compound & space group & theory & result \\
\hline
LiGaCl4 & I-4 & DFT (PBEsol) & unit cell volume (Z = 2) 324.9 Å³ \\
HfZr2Au & P4/mmm & BEEF-vdW & cell volume V 86.43 Å³; number of formula units Z 1 \\